First-principles data

| Formula | Symmetry | Theory | Result |
|---|---|---|---|
| tetragonal Sn2La2Sr | No. 127 | r²SCAN+SOC | conventional cell volume 346.0 Å³; number of atoms in the cell 10 |
| rhombohedral Co4Mn3 | No. 166 | MEAM (force field) | cell volume V (hexagonal axes, 21 atoms) 240.2 Å³ |
| trigonal Ga2Mg2S2Se3 | No. 164 | PET-OMat-S+D3(BJ) (machine-learned potential) | cell volume 197.8 Å³; number of formula units Z 1 |
| tetragonal AlAgO2 | No. 122 | r²SCAN | conventional cell volume (Z = 4) 202.4 Å³; volume per atom 12.65 Å³ |
| rhombohedral SnAlZnLi5 | No. 160 | r²SCAN | unit cell volume (hexagonal axes) 389.5 Å³; number of atoms in the cell 24 |
| monoclinic Ni7PtGe7Si | No. 8 | r²SCAN | cell volume V 433.2 Å³; number of atoms in the cell 32 |
| LaYSb | P4/nmm | SevenNet-l3i5 (machine-learned potential) | cell volume V (Z = 2) 185.8 Å³; volume per atom 30.97 Å³ |
| tetragonal ReV8 | No. 139 | HSE06 | cell volume 237.0 Å³; number of formula units Z 2; volume per atom 13.17 Å³ |
| CeCoO3 | R-3c | PET-OMat-S (machine-learned potential) | volume of the conventional unit cell (hexagonal axes) 349.5 Å³; number of formula units Z 6 |
| hexagonal GaHf4AsN2 | No. 187 | r²SCAN | unit-cell volume 122.8 Å³; number of atoms in the cell 8 |
| W2O2I3Br5 | P1 | r²SCAN+rVV10 | cell volume V 339.2 Å³; number of atoms in the cell 12 |
| orthorhombic Sn2ZrSr3O9 | No. 65 | GGA-PBEsol | unit cell volume (Z = 2) 409.7 Å³ |
| orthorhombic NiSrC2 | No. 38 | r²SCAN | cell volume V (8 atoms) 112.2 Å³ |
| orthorhombic W3TaS8 | No. 25 | rev-vdW-DF2 | unit-cell volume 218.8 Å³; number of atoms in the cell 12 |
| orthorhombic Al4NiPt2Cu | No. 65 | r²SCAN | volume of the unit cell 214.0 Å³; number of atoms in the cell 16 |
| tetragonal Sn2Mn | No. 140 | r²SCANh | volume of the unit cell 258.7 Å³; number of formula units Z 4; volume per atom 21.56 Å³ |